Calculated properties

Within HSEsol+SOC, tetragonal ordered Sr0.8Ca0.2O [I4/m] is found to have a cell volume (20 atoms) of 319.7 Å³.

MoZr2C2N [P3m1] was studied in PET-OMAD-S (machine-learned potential), where its cell volume equals 69.25 Å³, its number of formula units Z equals 1 and its volume per atom equals 11.54 Å³.

Within GFN1-xTB (tight binding), orthorhombic tin silicide (SnSi3) [Cmcm] is found to have a conventional cell volume of 381.4 Å³ and a number of formula units Z of 4.

Within r2SCAN meta-GGA, Er3Cu3Sb4 [I-43d] is found to have a cell volume V of 854.4 Å³ and a number of atoms in the cell of 40.

Within DFT (PBEsol), monoclinic WMo2Pt6 intermetallic [C2/m] is found to have a conventional cell volume of 268.2 Å³, a number of atoms in the cell of 18 and a volume per atom of 14.90 Å³.

hexagonal praseodymium copper silicide (PrCuSi) [P6_3/mmc] was studied in r2SCAN meta-GGA, where its cell volume V (6 atoms) equals 124.3 Å³.

rhombohedral cadmium chromium tin oxide (CdCr2SnO6) [R3] was studied in r2SCAN+U, where its unit cell volume (hexagonal axes, 30 atoms) equals 331.8 Å³.

Within r2SCAN meta-GGA, hexagonal lead beryllium titanium oxide (PbBe4TiO7) [P6_3mc] is found to have a conventional cell volume (Z = 2) of 230.1 Å³.

Within SevenNet-0 (machine-learned potential), cubic TiTaCr4 intermetallic [F-43m] is found to have a unit-cell volume (Z = 4) of 328.7 Å³ and a volume per atom of 13.70 Å³.

triclinic C26H32Cl2MnN4O2 [P-1] was studied in r2SCAN+rVV10, where its unit cell volume (Z = 1) equals 602.3 Å³ and its volume per atom equals 8.990 Å³.

cubic VCu3 intermetallic [Fm-3m] was studied in r2SCAN meta-GGA, where its unit cell volume (Z = 4) equals 191.0 Å³.

Within r2SCAN meta-GGA, tetragonal TiBaO2S [P4mm] is found to have a conventional cell volume of 90.90 Å³ and a number of atoms in the cell of 5.